Simulation summary

Calculations on monoclinic NaK3Se4O10 in Pm with r²SCAN (remark: doubtful) yield an orientationally averaged effective hole mass (harmonic average) of 5.516 m_e.
Calculations on monoclinic C9H6CrO3 (benchrotrene) in P2_1/m (pressurized to 1 GPa) with DFT-LDA (remark: doubtful) yield an orientationally averaged effective hole mass (harmonic average) of 9.150 m_e.